Calculated properties

Ba6Ti4Nb4O19 [#42] by DFT (r2SCAN) => unit-cell volume (132 atoms) 1815 Å³
wurtzite SiGe by DFT (PBE) => unit-cell volume 88.41 Å³, number of formula units Z 2